P63/mmc NiSb (10-10) deposited on P4/mmm MnAl (001), lattice match 3
functional: r2SCAN+rVV10
W_sep: 2.34 J m-2
shortest interatomic distance across the interface: 2.47 angstrom
contact potential difference Φ(NiSb) − Φ(MnAl): 0.944 eV

hexagonal Y3C2Bi [P63/mmc]
functional: r2SCAN
absorption cross section per unit volume of a small sphere in water from 400 to 700 nm: 16 μm²/μm³
absorption cross section per unit volume of a small sphere in water from 700 to 1350 nm: 9.2 μm²/μm³

tetragonal Y2RhAu3Ga4 [P-4m2]
functional: r2SCAN
R(450 nm): 47 %
R(550 nm): 51 %
R(633 nm): 54 %
R(650 nm): 56 %

trigonal Pu3SeBr7 [P3m1]
functional: r2SCAN+rVV10
heat of formation: -1.86 eV/atom

trigonal K2Sr2Mg5TiSnSb6TeO30 [P3]
functional: r2SCAN
calculated band gap: 3.36 eV

rhombohedral Cu6Zn8Al [R-3]
functional: r2SCAN
heat of formation: -0.07 eV/atom

orthorhombic SrF2 (strontium difluoride) [Pnma]
functional: LDA
lowest zone-center optical phonon frequency (negative if imaginary): 61.93 cm^-1

monoclinic Ba2ZnO2Cl2 [C2/m]
functional: HSEsol
remark: without LO-TO splitting
highest Γ-point phonon frequency: 721 cm^-1

orthorhombic NaHSe (sodium hydroselenide) [Ama2]
functional: PET-MAD-S 1.6 (machine-learned potential)
lowest zone-center optical phonon frequency (negative if imaginary): 53.41 cm^-1

tetragonal BiMgO2F [P4mm], T/K = 600
functional: r2SCAN+rVV10
intragrain lattice thermal conductivity along a for a grain size of 100 nm: 3.3 W/mK
lattice thermal conductivity κL of an individual 100 nm crystallite along the b axis: 3.3 W/mK
κL along c in a single 100 nm grain: 1.0 W/mK

Im-3m Na (100) deposited on I4/mmm Hf3Te2 (001)
functional: r2SCAN+rVV10
W_sep: 0.544 J m-2
shortest interatomic distance across the interface: 3.13 angstrom
contact potential difference Φ(Na) − Φ(Hf3Te2): -1.45 eV

orthorhombic BaAu4Sn [Cmcm]
functional: r2SCAN
imaginary part of the interband dielectric function at 3 eV: 11
imaginary part of the interband dielectric function at 5 eV: 5.0